Simulation summary

NbCoRuGa (F-43m) by DFT (r2SCAN) -> energy above the convex hull 67 meV per atom, cohesion energy 5.47 eV/atom, D(EF) 0.36 per eV per atom, band-structure Sommerfeld coefficient γ_band 3.36 mJ/(mol K²), theoretical density 9.56 g/cm³
Ag3InBr2Cl6 (#12) by r²SCAN+rVV10 -> energy above the convex hull 30 meV per atom, cohesion energy 2.72 eV/atom, D(EF) 0.14 per eV per atom, band-structure Sommerfeld coefficient γ_band 4.0 mJ/(mol K²), theoretical density 4.61 g/cm³